At the DFT-r2SCAN level, CaS$_4$Y$_2$ (Pnma, no. 62) shows a DOS effective mass of electrons m$_{de}$ of 0.70 mₑ, a hole DOS mass of 1.63 mₑ, a minimum interband spacing to the next-higher band over near-edge electron states of 0.20 eV, a smallest principal value of the conduction-band effective mass tensor of 0.33 mₑ, an electron effective mass in the heaviest direction of 1.33 mₑ and an absolute CBM offset between spin channels of 0.00 eV.